compound, space group, theory, formation energy from the elements [eV/atom]
cubic La₃Bi₃O₁₁ (lanthanum bismuth oxide), Pn3̄, r2SCAN meta-GGA, -2.20
orthorhombic YRhGa₄ intermetallic, Pmma, r2SCAN meta-GGA, -0.64